Within HSE06 hybrid DFT, TlAu3Se2 (P-3m1) is found to have a net moment of 0.00 μB/formula unit.

Zr3Fe2Ni (I4/mmm) was studied in HSE06 hybrid DFT (remark: another spin order may be lower), where its net moment equals 2.41 μB/formula unit.

Within r2SCAN+rVV10, CrNbI6 (P-31m) is found to have a net moment of 5.00 μB/formula unit.

Within r2SCAN meta-GGA, YRhSb (P-62m) is found to have a net moment of 0.00 μB/formula unit.